Simulation summary

Task: estimate the r2SCAN meta-GGA result for AlMnRhRu (F-43m).
Answer: reflectance at 450 nm 49 %, reflectance at 550 nm 53 %, reflectance at 633 nm 56 % and reflectance at 650 nm 57 %

Task: estimate the r2SCAN meta-GGA result for La2MgIr3As4 (P-4m2).
Answer: reflectance at 450 nm 39 %, reflectance at 550 nm 37 %, reflectance at 633 nm 40 % and reflectance at 650 nm 40 %

Q: What does r2SCAN meta-GGA give for Co4InTi3 (P4/mmm)?
A: The reflectance at 450 nm is 55 %, the reflectance at 550 nm is 53 %, the reflectance at 633 nm is 55 % and the reflectance at 650 nm is 54 %.

Task: estimate the r2SCAN meta-GGA result for Ba2Ag5Ga4 (C2/m).
Answer: reflectance at 450 nm 56 %, reflectance at 550 nm 59 %, reflectance at 633 nm 55 % and reflectance at 650 nm 55 %